DFT results

Compound	Symmetry	Method	Result
CsLi6BiO6	R-3m	r²SCAN	electron density-of-states effective mass 0.50 m_e; Nc at 300 K 8.8e+18 cm^-3; energy separation between the two lowest conduction bands 4.70 eV; valence-band hole effective mass 1.8 m_e; DOS effective mass m*_DOS (holes) 3.4 m_e; effective DOS Nv (T = 300 K) 1.6e+20 cm^-3
monoclinic Pt2S4Sr	P21/m	r²SCAN	electron density-of-states effective mass 0.90 m_e; Nc at 300 K 2.1e+19 cm^-3; energy separation between the two lowest conduction bands 0.60 eV; valence-band hole effective mass 1.3 m_e; DOS effective mass m*_DOS (holes) 3.3 m_e; effective DOS Nv (T = 300 K) 1.5e+20 cm^-3
K2Mn2(P2O7)F2	Pbcn	r²SCAN+U	electron density-of-states effective mass 0.52 m_e; Nc at 300 K 9.3e+18 cm^-3; ΔE to next CB (same spin) 0.93 eV; valence-band hole effective mass 12 m_e; DOS effective mass m*_DOS (holes) 9.9 m_e; effective DOS Nv (T = 300 K) 7.8e+20 cm^-3
Cd3MnTe4	Pmm2	r²SCAN+rVV10	electron density-of-states effective mass 0.18 m_e; Nc at 300 K 1.8e+18 cm^-3; ΔE to next CB (same spin) 0.57 eV; valence-band hole effective mass 0.84 m_e; DOS effective mass m*_DOS (holes) 1.6 m_e; effective DOS Nv (T = 300 K) 5e+19 cm^-3
monoclinic Cl6KMgMn	C2/c	r²SCAN+U+rVV10	electron density-of-states effective mass 8.0 m_e; Nc at 300 K 5.7e+20 cm^-3; ΔE to next CB (same spin) 0.00 eV; opposite-spin CB edge relative to the overall CB minimum 2.65 eV; valence-band hole effective mass 8.2 m_e; DOS effective mass m*_DOS (holes) 4.4 m_e
monoclinic B2Cs2NpO7	C2/c	r²SCAN	electron density-of-states effective mass 11 m_e; Nc at 300 K 8.9e+20 cm^-3; ΔE to next CB (same spin) 0.00 eV; opposite-spin CB edge relative to the overall CB minimum 0.06 eV; DOS effective mass m*_DOS (holes) 25 m_e; effective DOS Nv (T = 300 K) 3.2e+21 cm^-3
orthorhombic AsBiLa2O6	Cmc21	r²SCAN	electron density-of-states effective mass 1.1 m_e; Nc at 300 K 3e+19 cm^-3; energy separation between the two lowest conduction bands 0.85 eV; valence-band hole effective mass 6.5 m_e; DOS effective mass m*_DOS (holes) 6.9 m_e; effective DOS Nv (T = 300 K) 4.5e+20 cm^-3
monoclinic Ca2O6Rb2U	C2/m	r²SCAN	electron density-of-states effective mass 47 m_e; Nc at 300 K 8e+21 cm^-3; energy separation between the two lowest conduction bands 0.72 eV; valence-band hole effective mass 4.9 m_e; DOS effective mass m*_DOS (holes) 7.1 m_e; effective DOS Nv (T = 300 K) 4.8e+20 cm^-3
orthorhombic Cs2O8P2Ti	P212121	r²SCAN	electron density-of-states effective mass 8.1 m_e; Nc at 300 K 5.8e+20 cm^-3; energy separation between the two lowest conduction bands 0.00 eV; valence-band hole effective mass 20 m_e; DOS effective mass m*_DOS (holes) 13 m_e; effective DOS Nv (T = 300 K) 1.2e+21 cm^-3
monoclinic Ac2PuSe6Tl3	C2/m	r²SCAN+rVV10	electron density-of-states effective mass 7.3 m_e; Nc at 300 K 4.9e+20 cm^-3; ΔE to next CB (same spin) 0.04 eV; opposite-spin CB edge relative to the overall CB minimum 0.94 eV; valence-band hole effective mass 13 m_e; DOS effective mass m*_DOS (holes) 7.4 m_e
yavapaiite-type BaMoO8P2	-	r²SCAN+U	electron density-of-states effective mass 11 m_e; Nc at 300 K 8.8e+20 cm^-3; ΔE to next CB (same spin) 1.19 eV; valence-band hole effective mass 8.7 m_e; DOS effective mass m*_DOS (holes) 6.4 m_e; effective DOS Nv (T = 300 K) 4.1e+20 cm^-3
monoclinic C4H16N2O8S2Zn	C2/m	r²SCAN+rVV10	electron density-of-states effective mass 0.73 m_e; Nc at 300 K 1.6e+19 cm^-3; energy separation between the two lowest conduction bands 1.43 eV; valence-band hole effective mass 31 m_e; DOS effective mass m*_DOS (holes) 17 m_e; effective DOS Nv (T = 300 K) 1.7e+21 cm^-3
monoclinic Ba3BiIrO9Ru	Cc	r²SCAN	electron density-of-states effective mass 11 m_e; Nc at 300 K 9.4e+20 cm^-3; ΔE to next CB (same spin) 0.01 eV; valence-band hole effective mass 6.9 m_e; DOS effective mass m*_DOS (holes) 7.9 m_e; effective DOS Nv (T = 300 K) 5.6e+20 cm^-3
rhombohedral Cs4NpS8Y3	R-3m	r²SCAN+rVV10	electron density-of-states effective mass 0.86 m_e; Nc at 300 K 2e+19 cm^-3; ΔE to next CB (same spin) 0.02 eV; valence-band hole effective mass 2.2 m_e; DOS effective mass m*_DOS (holes) 3.8 m_e; effective DOS Nv (T = 300 K) 1.8e+20 cm^-3
cubic HgS4Sc2	Fd-3m	r²SCAN	electron density-of-states effective mass 0.14 m_e; Nc at 300 K 1.3e+18 cm^-3; energy separation between the two lowest conduction bands 1.33 eV; valence-band hole effective mass 0.78 m_e; DOS effective mass m*_DOS (holes) 2.1 m_e; effective DOS Nv (T = 300 K) 7.4e+19 cm^-3
orthorhombic Cs3Na2P3Sn	Cmce	r²SCAN+rVV10	electron density-of-states effective mass 0.86 m_e; Nc at 300 K 2e+19 cm^-3; energy separation between the two lowest conduction bands 0.00 eV; valence-band hole effective mass 2.9 m_e; DOS effective mass m*_DOS (holes) 5.9 m_e; effective DOS Nv (T = 300 K) 3.6e+20 cm^-3